When amorphous Si95Ta5 oxynitride with 25% N is calculated with r2SCAN meta-GGA (remark: a learned potential made the glass), the E_form is -2.349 eV/atom.
We ran r²SCAN+D3 on amorphous As29Si18S53 (remark: a learned potential made the glass) and found that its E_form is -0.347 eV/atom.
We ran r2SCAN meta-GGA on Si₂₂.₄Al₉.₉La₃.₂O₆₄.₅ glass (remark: a learned potential made the glass) and found that its E_form is -3.032 eV/atom.
We ran r2SCAN meta-GGA on Si–Al–Ta–O–N glass (14.1 at.% Si, 11.4 at.% Al, 9 at.% Ta, 60.9 at.% O and 4.6 at.% N) (remark: a learned potential made the glass) and found that its E_form is -2.811 eV/atom.